Calculated properties

wurtzite ZnTe by r²SCAN and r²SCAN+rVV10 → refractive index n<sub>⊥</sub> for polarisation normal to c 2.754, index of refraction for c-polarized light 2.784 [experimental value: ZnTe (cubic, F-43m): refractive index 2.99 (at 633 nm); ZnTe (zincblende, F-43m): refractive index 3.06 (single crystal, at 589 nm, 298 K)]
(H3O)LiSO4 (space group Pna21) by r²SCAN → n<sub>a</sub> 1.501, refractive index n<sub>b</sub> (E ∥ b) 1.513, index of refraction for c-polarized light 1.468
ordered Sn<sub>0.5</sub>Ge<sub>0.5</sub>S (space group Pmn2<sub>1</sub>) by r²SCAN → n<sub>a</sub> 3.560, refractive index n<sub>b</sub> (E ∥ b) 3.480, index of refraction for c-polarized light 3.331
Ba2YGaS5 (space group Cmc21) by r²SCAN and r²SCAN+rVV10 → n<sub>a</sub> 2.328, refractive index n<sub>b</sub> (E ∥ b) 2.230, index of refraction for c-polarized light 2.226
Ba4SnS5 (space group I4) by r²SCAN and r²SCAN+rVV10 → refractive index n<sub>⊥</sub> for polarisation normal to c 2.317, index of refraction for c-polarized light 2.266
YVO<sub>2</sub>(SeO<sub>3</sub>)<sub>2</sub> (space group Aem2) by r²SCAN → n<sub>a</sub> 2.028, refractive index n<sub>b</sub> (E ∥ b) 2.478, index of refraction for c-polarized light 1.926
HfZrRh<sub>2</sub>Sb<sub>2</sub> (space group R3m) by r²SCAN → refractive index n<sub>⊥</sub> for polarisation normal to c 3.854, index of refraction for c-polarized light 3.851
AgAlO2 (space group R3m) by r²SCAN → refractive index n<sub>⊥</sub> for polarisation normal to c 2.212, index of refraction for c-polarized light 2.349
KMgPO4·6H2O (space group Pmn21) by r²SCAN → n<sub>a</sub> 1.494, refractive index n<sub>b</sub> (E ∥ b) 1.496, index of refraction for c-polarized light 1.490
Ca4BiSbO (space group I4mm) by r²SCAN → refractive index n<sub>⊥</sub> for polarisation normal to c 2.894, index of refraction for c-polarized light 2.781
BaGa2Sb2O7 (space group R32) by r²SCAN → refractive index n<sub>⊥</sub> for polarisation normal to c 1.876, index of refraction for c-polarized light 1.751
BaSrAg<sub>2</sub>Te<sub>2</sub>F<sub>2</sub> (space group P4mm) by r²SCAN → refractive index n<sub>⊥</sub> for polarisation normal to c 2.480, index of refraction for c-polarized light 2.182
Y<sub>2</sub>VO<sub>4</sub>(PO<sub>4</sub>) (space group I-4m2) by r²SCAN → refractive index n<sub>⊥</sub> for polarisation normal to c 1.829, index of refraction for c-polarized light 1.991
ordered InTe<sub>0.5</sub>S<sub>2.5</sub> (space group P1) by r²SCAN and r²SCAN+rVV10 → refractive index n for polarisation along θ = 70° from z, φ = 43° from x 2.205, refractive index n for polarisation along θ = 74° from z, φ = 139° from x 2.566, refractive index n for polarisation along θ = 26° from z, φ = −95° from x 2.714
Y2ScInS6 (space group R3) by r²SCAN → refractive index n<sub>⊥</sub> for polarisation normal to c 2.563, index of refraction for c-polarized light 2.557
LaPO4 (space group P6222) by r²SCAN → refractive index n<sub>⊥</sub> for polarisation normal to c 1.639, index of refraction for c-polarized light 1.728 [experimental value: LaPO4 (monazite, P21/c): refractive index 1.787 (at 589 nm, middle principal value), refractive index 1.785 (at 589 nm, least principal value)]
ordered RuSb<sub>0.5</sub>As<sub>1.5</sub> (space group Pm) by r²SCAN → refractive index n<sub>b</sub> (E ∥ b) 4.164, refractive index n for polarisation along θ = 85° from z, φ = 0° from x 4.531, refractive index n for polarisation along θ = 5° from z, φ = 180° from x 4.979
SrLa<sub>2</sub>Se<sub>4</sub> (space group I-42d) by r²SCAN and r²SCAN+rVV10 → refractive index n<sub>⊥</sub> for polarisation normal to c 2.730, index of refraction for c-polarized light 2.717
CuAl<sub>5</sub>Se<sub>8</sub> (space group C2) by r²SCAN → refractive index n for polarisation along θ = 21° from z, φ = 180° from x 2.423, refractive index n for polarisation along θ = 69° from z, φ = 0° from x 2.432, refractive index n<sub>b</sub> (E ∥ b) 2.435
Sc11Nb3O24 (space group P1) by r²SCAN → refractive index n for polarisation along θ = 50° from z, φ = 44° from x 2.163, refractive index n for polarisation along θ = 45° from z, φ = −101° from x 2.212, refractive index n for polarisation along θ = 72° from z, φ = 150° from x 2.226
AgBO<sub>2</sub> (space group Cc) by r²SCAN → refractive index n for polarisation along θ = 77° from z, φ = 180° from x 1.760, refractive index n<sub>b</sub> (E ∥ b) 1.788, refractive index n for polarisation along θ = 13° from z, φ = 0° from x 1.898
Ca<sub>2</sub>ZrF<sub>8</sub> (space group I-42m) by r²SCAN → refractive index n<sub>⊥</sub> for polarisation normal to c 1.505, index of refraction for c-polarized light 1.516
ZrTe5 (space group Cm) by r²SCAN → refractive index n for polarisation along θ = 1° from z, φ = 180° from x 2.783, refractive index n<sub>b</sub> (E ∥ b) 5.279, refractive index n for polarisation along θ = 89° from z, φ = 0° from x 5.394